Calculated properties

Task: estimate the r2SCAN result for Bi1 S3 Sb1 [P2<sub>1</sub>/m, No. 11].
Answer: cell volume V 264.8 Å³, number of atoms in the cell 10 and volume per atom 26.48 Å³

Task: estimate the PBEsol result for As1 Nb1 P1 [Cm, No. 8].
Answer: cell volume V 399.8 Å³ and number of atoms in the cell 24

Task: estimate the PBEsol result for In6Ga2BAl3Sb12 [P1].
Answer: cell volume V (24 atoms) 735.5 Å³

Task: estimate the AM05 result for In2AlN2P [P3m1].
Answer: cell volume V 204.4 Å³, number of formula units Z 2 and volume per atom 17.03 Å³